Simulation summary

formula, symmetry, theory, formation energy relative to the convex hull [meV per atom], crystal binding energy relative to isolated atoms [eV/atom], D(EF) [per eV per atom], unenhanced Sommerfeld coefficient γ [mJ/(mol K²)], mass density [g cm⁻³]
orthorhombic Ga1 Y1 Zr2, Cmcm, DFT-r2SCAN, 44, 4.95, 0.95, 9.00, 5.98